Computed values

AuCu I by TPSS -> cell volume 28.98 Å³, number of atoms in the cell 2
HfPtSi2 in No. 31 by MACE-MPA-0 (machine-learned potential) -> cell volume (Z = 2) 124.0 Å³, volume per atom 15.50 Å³
BaMoF6 in No. 166 by r²SCAN -> cell volume (hexagonal axes, 24 atoms) 358.5 Å³
W2GeSi in No. 225 by PBEsol -> cell volume 231.3 Å³, number of atoms in the cell 16
Ba3Ag2Zn4 in No. 12 by PBEsol -> cell volume (18 atoms) 489.3 Å³
Pt2SiGe3 in No. 6 by r²SCAN -> cell volume 103.5 Å³, number of formula units Z 1
Y2Sc3N5 in No. 139 by PBE -> cell volume 258.8 Å³, number of formula units Z 2
Ga3Al5Sb8 in No. 160 by r²SCAN -> cell volume (hexagonal axes) 1404 Å³, number of formula units Z 3, volume per atom 29.24 Å³